Computed values

Crystal & Symmetry & System & Method & Remark & Result \\
\hline
FrRb₂Ga₉ & I-4m2 & - & r2SCAN shifted to the HSE06 gap & - & calculated onset–gap separation (E_onset − E_gap) 0.27 eV; direct absorption onset at α = 10 μm⁻¹ 0.87 eV; α_direct at λ = 589 nm 60 per μm; maximum theoretical PV efficiency for a 0.5-micrometer-thick absorber (direct absorption only) 11.5 % \\
Pd₃Cu₂Ag & P4/mmm & - & DFT (r2SCAN) & - & ħω_p 6.45 eV; Fermi-surface rms average of vF 6.97 ×10⁵ m/s; ρ0λ product 9.32 ×10⁻¹⁶ Ω m²; ħω_p,min 5.81 eV; ħω_p (max) 6.74 eV; ρ0λ along the best axis 8.02 ×10⁻¹⁶ Ω m² \\
Ba₂ZnSbAs & P2₁/m & - & r2SCAN and r2SCAN+rVV10 & - & static dielectric constant κ 18.8 \\
Sc₆Pt₅In & Cmmm & - & DFT (r2SCAN) & - & electric field gradient Vzz at In -4.83 ×10²¹ V/m²; In quadrupolar asymmetry parameter ηQ 0.96; magnitude of the In quadrupole coupling constant 90.1 MHz; highest NQR transition frequency for In 13.8 MHz \\
TiNi2Pt & P4/mmm & -3% biaxial strain in the (001) plane & DFT (r2SCAN) & - & cell parameter a 3.599 Å; c 3.803 Å; density ρ 12.14 g/cm3; average nearest-neighbor distance ⟨dNN⟩ 2.545 Å; shortest Ti–neighbor distance in the first coordination shell 2.545 Å; longest Ti–X distance (X = first-shell neighbor) 2.618 Å \\
Ti₂AlN(0001) contact to 4H SiC(0001)B, lattice match 3 & - & - & r2SCAN+rVV10 with HSE06 band edges & this method failed a lab check: a barrier's change between two metals on one substrate & Ec − EF at the interface 0.638 eV; EF − Ev at the interface 2.50 eV \\
HfTiCAs & P63mc & - & DFT (r2SCAN) & - & elastic stiffness C11 267 GPa; elastic stiffness C12 106 GPa; elastic stiffness C13 134 GPa; elastic stiffness C33 323 GPa; elastic stiffness C44 154 GPa \\
TlPO₃ & P2₁/c & - & r2SCAN shifted to the HSE06 gap & - & n(0) 1.81; electronic contribution to the dielectric constant 3.28; refractive index n (λ = 589 nm) 1.85; optical birefringence (λ → ∞) 0.052; birefringence at a wavelength of 589 nm 0.057; Abbe coefficient 35 \\
TaSi₂ & C2/m & [001] axis strained uniaxially by -1% & DFT (r2SCAN) & - & longest Si–X distance (X = first-shell neighbor) 2.808 Å; ⟨ε⊥⟩ 0.147 % \\
HfTi5Ru4 & P4/mmm & - & DFT (r2SCAN) & - & maximum ρλ over the transport axes 34.8 ×10⁻¹⁶ Ω m² \\
BiInO3 & Pcca & - & r2SCAN shifted to the HSE06 gap & - & na(589 nm) 2.32; refractive index along the b axis at 589 nm 2.30; index of refraction for c-polarized light (589 nm) 2.21 \\
Mn₂AlB₂ MAB phase & - & under biaxial strain of +3% in the (001) plane & DFT-PBEsol & - & softest optical mode frequency at q = 0 (negative if unstable) 207.9 cm⁻¹ \\
P41212 SiO2(100) on P-4m2 InGaAs2(100) [zincblende (110)] & - & - & r2SCAN+rVV10 with HSE06 band edges & - & valence band offset of SiO₂ with respect to InGaAs₂ -3.52 eV; conduction band offset of SiO₂ with respect to InGaAs₂ 3.48 eV \\
amorphous Al₀.₈₆La₀.₀₈Y₀.₀₆O₀.₉₁N₀.₃₉ & - & - & r2SCAN+rVV10 & a learned potential made the glass & density ρ 3.589 g/cm3; Young modulus 153.393 GPa; average cation coordination number 4.553; average bond length 1.960 Å; ΔE_form -2.669 eV/atom \\
Cr₄Al₁₁ & P-1 & - & SOGGA & doubtful: the cell's symmetry or starting geometry may have kept it from a lower structure & near-Fermi-level density of states (DOS, window half-width ≈ 0.4 eV) 0.575 states/eV per atom; spin polarization around the Fermi energy -12.15 %; maximum site-projected spin moment 1.363 Bohr magnetons \\
Hf₂N₂IBr & P2₁/m & C on the N site (C_N) & r2SCAN+rVV10, against HSE06's band edges & - & photon energy at the acceptor emission maximum 2.05 eV; classical barrier for nonradiative carrier capture 2.65 eV \\
Ba₂ReF₈ & C2/m & - & DFT (r2SCAN) & - & Néel temperature 1.5 K; molecular-field ordering temperature 2.6 K; Weiss temperature -2.3 K; magnon bandwidth W 0.46 meV; spin-wave velocity vsw (maximum) 0.28 km/s; slowest magnon speed 0.14 km/s \\
Rb2Cd2Si2O7 & P-31m & - & DFT (r2SCAN) & - & hole effective mass in the ab plane 1.6 m0; hole effective mass along the c axis 8.6 m0 \\
LaNi₇O₁₂ & Im-3 & in the LuNi₇O₁₂ lattice & DFT-PBEsol & - & near-Fermi-level density of states (DOS, window half-width ≈ 0.4 eV) 0.668 states/eV per atom; spin polarization around the Fermi energy -19.69 %; maximum site-projected spin moment 0.467 Bohr magnetons \\
LuAg4 & I4/m & - & DFT (r2SCAN) & - & elastic stiffness C11 128 GPa; elastic stiffness C12 75.6 GPa; elastic stiffness C13 89.4 GPa; elastic stiffness C33 119 GPa; elastic stiffness C44 57.0 GPa; elastic stiffness C66 41.8 GPa \\
Y₂GeSi & P2₁/m & - & DFT (r2SCAN) & - & Y 4d electron count per atom (filled states) 2.2; normalized first moment of the occupied Y 4d projected density of states about EF -2.14 eV; Ge 4s electron count per atom (filled states) 1.3; normalized first moment of the occupied Ge 4s projected density of states about EF -8.99 eV; Ge 4p electron count per atom (filled states) 3.0; normalized first moment of the occupied Ge 4p projected density of states about EF -2.98 eV \\
BaMgCoF7 & P21/c & - & r2SCAN+U & - & mean Bader atomic volume of barium 23.2 Å³; mean Bader atomic volume of magnesium 4.5 Å³; mean Bader atomic volume of cobalt 7.2 Å³; mean Bader atomic volume of fluorine 13.4 Å³ \\
TaP(101) contact to B₄C(010) & - & - & r2SCAN+rVV10 with HSE06 band edges & this method failed a lab check: a barrier's change between two metals on one substrate & Ec − EF at the interface 1.96 eV; EF − Ev at the interface 1.82 eV \\
Sc₂Fe₃Co & P4₃32 & (210) slab & DFT (r2SCAN) & - & specific surface energy 2.28 J/m² \\
Mn3Ti5O16 & Cm & - & r2SCAN+U & - & E_above_hull 97 meV atom⁻¹; density ρ 4.20 g/cm3 \\
(S₈)₃(AsI₃) & R3m & - & r2SCAN+rVV10 & - & enthalpy of formation -0.03 eV/atom \\
HfCuGeAs & P4/nmm & (102) surface & DFT (r2SCAN) & - & specific surface energy 1.23 J/m² \\
Sc3InYN5 & Imm2 & - & DFT-PBEsol & without LO-TO splitting & highest phonon wavenumber at q = 0 (without LO–TO splitting) 608 cm⁻¹ \\
MgV₃O(PO₄)₃ & P2₁/m & - & r2SCAN+U & - & net magnetic moment μ 0.10 μB per atom \\
Ra2PmPtO6 & Fm-3m & - & DFT (r2SCAN) & - & Pt site magnetic moment without 4f moments 0.34 Bohr magnetons; O site magnetic moment without 4f moments 0.09 Bohr magnetons \\
B19 TiPd & - & - & DFT (r2SCAN) & - & DOS at the Fermi level 0.92 per eV per atom \\
Sr₂CeTaO₆ & P2₁/c & - & r2SCAN+U & - & energy separation to the next valence band of the same spin 0.00 eV \\